DFT results

Ni2Cu3Au3 [P2/m]
functional: PBEsol+DMFT
γ$_{el}$: 22.240 mJ/(mol K²)